First-principles data

1. Ba$_{2}$InTaS$_{6}$ (P2$_{1}$/c, monoclinic): r2SCAN+rVV10 EFG tensor eigenvalue V$_{zz}$ for Ba 4.55 ×10²¹ V/m², quadrupole asymmetry parameter for barium 0.86, magnitude of e²qQ/h at the Ba site 26.0 MHz, highest Ba NQR frequency 14.5 MHz, EFG tensor eigenvalue V$_{zz}$ for In -1.54 ×10²¹ V/m², quadrupole asymmetry parameter for indium 0.40
2. ordered TiTe$_{0.5}$S$_{1.5}$ (Pm, monoclinic): r2SCAN+rVV10 EFG tensor eigenvalue V$_{zz}$ for Te 25.3 ×10²¹ V/m², quadrupole asymmetry parameter for tellurium 0.54
3. Gd2V2O7 (Fd-3m): r2SCAN+U EFG tensor eigenvalue V$_{zz}$ for Gd -27.5 ×10²¹ V/m², quadrupole asymmetry parameter for gadolinium 0.03, magnitude of e²qQ/h at the Gd site 846 MHz, highest Gd NQR frequency 423 MHz, EFG tensor eigenvalue V$_{zz}$ for V -8.06 ×10²¹ V/m², quadrupole asymmetry parameter for vanadium 0.15
4. ZrNi$_{4}$Ga (F$\bar{4}$3m, cubic): r2SCAN meta-GGA EFG tensor eigenvalue V$_{zz}$ for Zr 0.00 ×10²¹ V/m², EFG tensor eigenvalue V$_{zz}$ for Ni -5.20 ×10²¹ V/m², quadrupole asymmetry parameter for nickel 0.00, magnitude of e²qQ/h at the Ni site 20.4 MHz, highest Ni NQR frequency 10.2 MHz, EFG tensor eigenvalue V$_{zz}$ for Ga 0.00 ×10²¹ V/m²
5. La$_{2}$CoIr$_{4}$P$_{3}$ (P$\bar{4}$m2, tetragonal): r2SCAN meta-GGA EFG tensor eigenvalue V$_{zz}$ for La -2.22 ×10²¹ V/m², magnitude of e²qQ/h at the La site 11.1 MHz, highest La NQR frequency 2.37 MHz, EFG tensor eigenvalue V$_{zz}$ for Co -5.86 ×10²¹ V/m², quadrupole asymmetry parameter for cobalt 0.00
6. Ni$_{5}$CuGe$_{2}$ (Pbam, orthorhombic): r2SCAN meta-GGA EFG tensor eigenvalue V$_{zz}$ for Cu -5.24 ×10²¹ V/m², quadrupole asymmetry parameter for copper 0.09, magnitude of e²qQ/h at the Cu site 27.9 MHz, highest Cu NQR frequency 14.0 MHz, EFG tensor eigenvalue V$_{zz}$ for Ge -1.29 ×10²¹ V/m², quadrupole asymmetry parameter for germanium 0.51
7. SrCuSb$_{2}$ (P4/nmm, tetragonal): r2SCAN+rVV10 EFG tensor eigenvalue V$_{zz}$ for Sr 0.25 ×10²¹ V/m², quadrupole asymmetry parameter for strontium 0.00, magnitude of e²qQ/h at the Sr site 1.82 MHz, highest Sr NQR frequency 0.303 MHz, EFG tensor eigenvalue V$_{zz}$ for Cu -0.06 ×10²¹ V/m², quadrupole asymmetry parameter for copper 0.00
8. La$_{2}$RhAu$_{3}$Ga$_{4}$ (P$\bar{4}$m2, tetragonal): r2SCAN meta-GGA EFG tensor eigenvalue V$_{zz}$ for La 3.91 ×10²¹ V/m², quadrupole asymmetry parameter for lanthanum 0.15, magnitude of e²qQ/h at the La site 19.5 MHz, highest La NQR frequency 4.17 MHz, quadrupole asymmetry parameter for rhodium 0.00